Simulation summary

[G₀W₀@r2SCAN, before the exciton] CdAlSbSe (Pmn21): computed G0W0 band gap without excitonic effects = 1.66 eV